First-principles data

| compound | symmetry | system | method | remark | result |
|---|---|---|---|---|---|
| Cd6 Se3 Te4 Zn1 | No. 160 | - | r2SCAN | - | hole mass (harmonic mean over directions) 0.278 m_e |
| Cu2 Ga2 S3 Te1 | No. 5 | vanadium on the Cu site | r2SCAN with HSE06 band edges | - | transition level above valence band (+2/+1) 0.27 eV; transition level below conduction band (+2/+1) 1.50 eV; transition level above valence band (+1/-1) 1.44 eV; transition level below conduction band (+1/-1) 0.33 eV |
| 1T-platinum disulfide | No. 164 | Mn_Pt | r2SCAN+rVV10 with HSE06 band edges | - | transition level above valence band (0/-1) 0.90 eV; transition level below conduction band (0/-1) 0.32 eV |
| Br6 In2 Na1 Pu1 | No. 146 | - | r2SCAN+U | - | energy above hull 13 meV/atom; density 4.51 g/cm³ |
| ScWO4 | Cmmm | - | r2SCAN+U | - | electron effective mass 1.30 electron masses |
| LiPtZn3 | Cmcm | (151) surface | r2SCAN | - | surface energy 1.08 J/m² |
| MgAl2TiO6 | R3 | O vacancy, site 9b at 0.06 0.7 0.28 | r2SCAN with HSE06 band edges | further charges may be stable | unpaired electrons (charge +2) 0.00; unpaired electrons (charge +1) 1; unpaired electrons (charge 0) 0.00 |
| amorphous Al2O3 | - | V_O | HSE06 | this method missed its lab check; a learned potential made the glass; often inside a band | standard deviation over sites of the vertical level above valence band (charge -1 to -2) 0.16 eV |